Computed values

Experimentally, AlLiO10Si4 (P2/c) has a refractive index of 1.51 (petalite, at 589 nm, birefringent). Experimentally, AlLiO10Si4 (petalite) has a size of the birefringence of 0.012 (at 589 nm). According to r2SCAN shifted to the HSE06 gap, AlLiO10Si4 petalite has a static index of refraction (electronic only) of 1.49, an ion-clamped dielectric constant of 2.21, a n(589 nm) of 1.49, a birefringence Δn at long wavelengths of 0.008, a birefringence Δn at 589 nm of 0.008 and a ν_d of 87.
At the r2SCAN shifted to the HSE06 gap level, trigonal MgO6PtTe (P-31c, no. 163) shows a static index of refraction (electronic only) of 2.11, an ion-clamped dielectric constant of 4.44, a n(589 nm) of 2.16, a birefringence Δn at long wavelengths of 0.212, a birefringence Δn at 589 nm of 0.235 and a ν_d of 28.
According to r2SCAN+rVV10 shifted to the HSE06 gap, C7H13IO5 (C2) has a static index of refraction (electronic only) of 1.69, an ion-clamped dielectric constant of 2.87, a n(589 nm) of 1.72, a birefringence Δn at long wavelengths of 0.140, a birefringence Δn at 589 nm of 0.162 and a ν_d of 33.
According to r2SCAN shifted to the HSE06 gap, LaGaPoO6 (P-31c) has a static index of refraction (electronic only) of 2.01, an ion-clamped dielectric constant of 4.02, a n(589 nm) of 2.07, a birefringence Δn at long wavelengths of 0.055, a birefringence Δn at 589 nm of 0.065 and a ν_d of 21.
According to r2SCAN+rVV10 shifted to the HSE06 gap, tetragonal BrCl5Cs2Pd (I4mm, no. 107) has a static index of refraction (electronic only) of 2.05, an ion-clamped dielectric constant of 4.21, a n(589 nm) of 2.26, a birefringence Δn at long wavelengths of 0.080, a birefringence Δn at 589 nm of 0.139 and a photon energy at which the direct absorption coefficient reaches 1 μm⁻¹ of 2.62 eV.
At the r2SCAN shifted to the HSE06 gap+SOC level, monoclinic AlBi2IS4 (C2/m, no. 12) shows a static index of refraction (electronic only) of 3.08, an ion-clamped dielectric constant of 9.46, a n(589 nm) of 3.66, a birefringence Δn at long wavelengths of 0.377, a birefringence Δn at 589 nm of 0.664 and a photon energy at which the direct absorption coefficient reaches 1 μm⁻¹ of 1.66 eV.
When NaCa2Al2(PO4)2(OH)F4·2H2O (P21/m) is measured, the refractive index is 1.565 (morinite, at 589 nm, greatest principal value). According to r2SCAN shifted to the HSE06 gap, morinite (NaCa2Al2(PO4)2(OH)F4·2H2O) has a static index of refraction (electronic only) of 1.56, an ion-clamped dielectric constant of 2.42, a n(589 nm) of 1.57, a birefringence Δn at long wavelengths of 0.018, a birefringence Δn at 589 nm of 0.019 and a ν_d of 91.
At the r2SCAN+rVV10 shifted to the HSE06 gap level, C6H18F4GeP2 (P21/c) shows a static index of refraction (electronic only) of 1.61, an ion-clamped dielectric constant of 2.58, a n(589 nm) of 1.62, a birefringence Δn at long wavelengths of 0.009, a birefringence Δn at 589 nm of 0.011 and a ν_d of 53.